1. orthorhombic BeZn3S2TeSe (Amm2): PBEsol+U unit cell volume (16 atoms) 321.2 Å³, volume per atom 20.07 Å³
2. cubic Cd4TeO3 (P-43m): DFT (PBEsol) unit cell volume 156.1 Å³, number of formula units Z 1
3. monoclinic MgIn2 (C2/m): PET-OMat-S (machine-learned potential) (remark: doubtful: it relaxed to a cell whose proportions differ from the given one's by over 8%) unit cell volume 150.7 Å³, number of formula units Z 2
4. Li2MgCdAs2 (P-4m2): SCAN unit cell volume (6 atoms) 119.7 Å³
5. orthorhombic Ga2AlP3 (C222): GFN1-xTB (tight binding) unit cell volume (24 atoms) 530.5 Å³
6. tetragonal Fe (I4/mmm): SevenNet-0 (machine-learned potential) (remark: doubtful) unit cell volume 21.33 Å³, number of atoms in the cell 2
7. monoclinic WV3SeTe7 (Pm): rev-vdW-DF2 unit cell volume 286.6 Å³, number of formula units Z 1
8. rhombohedral Hf2AsTe (R3m): DFT (r2SCAN) unit cell volume (hexagonal axes, 12 atoms) 261.5 Å³
9. tetragonal GeSb2Te4 (I-4m2): DFT (PBE) unit cell volume (Z = 2) 450.7 Å³, volume per atom 32.19 Å³
10. monoclinic Ba2Ga2O5 (C2/m): hybrid DFT (HSE06) unit cell volume (18 atoms) 270.0 Å³
11. CaGa2Al2 (P4/nmm): DFT-LDA unit cell volume 194.1 Å³, number of atoms in the cell 10
12. monoclinic Ca2AuZn3 (Cm): DFT (PBEsol) unit cell volume (Z = 2) 244.4 Å³
13. CaMg3Se4 (Cm): vdW-DF-cx unit cell volume (Z = 2) 461.0 Å³
14. rhombohedral Nb4ZrN5 (R-3m): MACE-MPA-0 (machine-learned potential) unit cell volume (hexagonal axes, Z = 3) 337.7 Å³
15. rhombohedral Ca2MgN (R-3m): DFT (r2SCAN) unit cell volume (hexagonal axes) 286.8 Å³, number of formula units Z 3
16. MgSi(BO3)2 (R-3): DFT (r2SCAN) unit cell volume (hexagonal axes) 245.7 Å³, number of formula units Z 3, volume per atom 8.190 Å³
17. Y2ScAu (Imm2): PET-OMAD-S (machine-learned potential) unit cell volume (8 atoms) 197.2 Å³
18. rhombohedral CdSn3S3Se (R3m): DFT (PBEsol) unit cell volume (hexagonal axes) 561.2 Å³, number of atoms in the cell 24, volume per atom 23.39 Å³
19. GaAl3 (P21/m): PET-OMat-S (machine-learned potential) unit cell volume 135.4 Å³, number of atoms in the cell 8
20. NaVN2 (Pna21): DFT (r2SCAN) unit cell volume 216.2 Å³, number of atoms in the cell 16
21. tetragonal CoNiRhPt (I-4m2): DFT (r2SCAN) unit cell volume (Z = 2) 103.5 Å³
22. tetragonal RhPtCu4 (P4/mmm): r2SCAN+SOC unit cell volume 75.30 Å³, number of formula units Z 1
23. Ta3MoNi2B4 (Amm2): DFT (r2SCAN) unit cell volume 217.8 Å³, number of atoms in the cell 20
24. monoclinic Ba2Ca2SiGeS8 (Pm): r2SCAN+D3(BJ)-ATM unit cell volume 347.9 Å³, number of formula units Z 1
25. Ti2CSn (R-3m): vdW-DF2 unit cell volume (hexagonal axes) 195.1 Å³, number of atoms in the cell 12, volume per atom 16.26 Å³
26. hexagonal Al6Sb5As (P-62m): OFR2 unit cell volume (12 atoms) 266.6 Å³
27. monoclinic K2MoO2(P2O7) (C2/c): DFT (r2SCAN) unit cell volume 1690 Å³, number of atoms in the cell 112
28. spinel MgIn2O4: DFT (PBEsol) unit cell volume (56 atoms) 717.1 Å³
29. monoclinic LiZnFeO3 (C2): rigid-ion Morse (force field) unit cell volume (Z = 2) 103.7 Å³, volume per atom 8.638 Å³
30. SrEuAg2Cu2Ge4 (C222): DFT (PBEsol) unit cell volume 380.5 Å³, number of formula units Z 2
31. monoclinic PdCuAg3Au3 (C2): EAM (force field) unit cell volume 255.4 Å³, number of formula units Z 2
32. MgGeN2 (P3m1): DFT-LDA unit cell volume 46.74 Å³, number of atoms in the cell 4